| Compound | Symmetry | Case | Method | Remark | Result |
|---|---|---|---|---|---|
| Cd4Al6MoO16 | I-43m | self-trapped hole | DFT (r2SCAN) | - | polaron binding energy 0.94 eV; energy level above the valence band maximum 2.24 eV; lattice deformation energy 1.30 eV; barrier height for site-to-site hopping 0.25 eV |
| monoclinic sulfur hexafluoride | - | small electron polaron | r²SCAN+rVV10 | - | polaron binding energy 1.73 eV; level position below the CBM 3.77 eV; lattice deformation energy 2.04 eV; barrier height for site-to-site hopping 0.94 eV |
| Mg2Cd2TeSe3 | C2, monoclinic | small electron polaron | r²SCAN+rVV10 | no self-trapped carrier was found | polaron binding energy 0.00 eV |
| defect chalcopyrite CdAl2Te4 | I-4, tetragonal | small electron polaron | r²SCAN+rVV10 | no self-trapped carrier was found | polaron binding energy 0.00 eV |
| C18H32CdN6O8 | C2, monoclinic | small hole polaron | r²SCAN+rVV10 | - | polaron binding energy 0.93 eV; energy level above the valence band maximum 2.45 eV; lattice deformation energy 1.52 eV; barrier height for site-to-site hopping 0.63 eV |
| Sc2GeTe4 | C2/m, monoclinic | small electron polaron | r²SCAN+rVV10 | no self-trapped carrier was found | polaron binding energy 0.00 eV |
| SrO2 | C2/c | self-trapped hole | DFT (r2SCAN) | - | polaron binding energy 1.18 eV; energy level above the valence band maximum 2.57 eV; lattice deformation energy 1.39 eV; barrier height for site-to-site hopping 0.40 eV |
| Ba3W2O9 | R-3c, rhombohedral | small hole polaron | DFT (r2SCAN) | - | polaron binding energy 0.82 eV; energy level above the valence band maximum 2.22 eV; lattice deformation energy 1.40 eV |
| ScSbTe3 | Pnma, orthorhombic | small electron polaron | r²SCAN+rVV10 | no self-trapped carrier was found | polaron binding energy 0.00 eV |
| Mg5Se4S | Immm, orthorhombic | small hole polaron | DFT (r2SCAN) | no self-trapped carrier was found | polaron binding energy 0.00 eV |
| Ba3As14 | P21/c | self-trapped hole | r²SCAN+rVV10 | no self-trapped carrier was found | polaron binding energy 0.00 eV |
| Ba2BiSbO6 | C2/m, monoclinic | small electron polaron | DFT (r2SCAN) | no self-trapped carrier was found | polaron binding energy 0.00 eV |
| Cu2Al2TeSe3 | C2, monoclinic | small electron polaron | DFT (r2SCAN) | no self-trapped carrier was found | polaron binding energy 0.00 eV |
| pyrite-type tin dioxide | - | small hole polaron | DFT (r2SCAN) | - | polaron binding energy 0.64 eV; energy level above the valence band maximum 1.77 eV; lattice deformation energy 1.13 eV |